DFT results

| formula | symmetry | method | unit cell volume (Z = 2) [Å³] |
|---|---|---|---|
| P2OSF4 | P21/m | r2SCAN+D4 | 286.4 |